DFT results

Ag2TeI6 (C2) by HSE06 hybrid DFT => calculated lowest direct bandgap 2.03 eV